Simulation summary

r2SCAN + SOC predicts that CaSr2Te3 [#71] has a valence split off energy of 0.86 eV, a valence spin splitting of 0.00 meV, a valence spin splitting coefficient α of 0.00 eV Å, a conduction spin splitting of 0.00 meV and a conduction spin splitting coefficient α of 0.00 eV Å.
r2SCAN + SOC predicts that Ca3SiO [#221] has a valence split off energy of 0.030 eV, a valence spin splitting of 0.00 meV, a valence spin splitting coefficient α of 0.00 eV Å, a conduction spin splitting of 0.00 meV and a conduction spin splitting coefficient α of 0.00 eV Å.
r2SCAN + SOC gives RhTlCs2F6 [#225] a valence split off energy of 0.24 eV, a valence spin splitting of 0.00 meV, a valence spin splitting coefficient α of 0.00 eV Å, a conduction spin splitting of 0.00 meV and a conduction spin splitting coefficient α of 0.00 eV Å.
r2SCAN + SOC gives MgZn2As2 [P-3m1] a valence split off energy of 0.29 eV, a valence spin splitting of 0.00 meV, a valence spin splitting coefficient α of 0.00 eV Å, a conduction spin splitting of 0.00 meV and a conduction spin splitting coefficient α of 0.00 eV Å.